Tl3BiNp2O9 (space group P-3m1) by r2SCAN meta-GGA => DOS effective mass m_d* of the conduction band 7.8 mₑ, conduction-band effective DOS at 300 K 5.5e+20 cm^-3, E(next same-spin CB) − E(lowest CB) 0.00 eV, effective mass of a hole (m*_h) 2.2 mₑ, density-of-states mass m_d* for holes 2.5 mₑ, N_V (300 K) 1e+20 cm^-3
Ca2GeO4 (space group Pnma), Li on Ca's site, site 4a at 0 0 0 by HSE06 hybrid DFT (remark: further charges may be stable) => transition level ε(+1/0) measured from the VBM 0.67 eV, transition level ε(+1/0) measured down from the CBM 4.82 eV, transition level ε(0/-1) measured from the VBM 1.07 eV, transition level ε(0/-1) measured down from the CBM 4.43 eV